First-principles data

* zirconium titanate (Pc, monoclinic): PET-OMat-S (machine-learned potential) unit-cell volume 134.6 Å³, number of atoms in the cell 12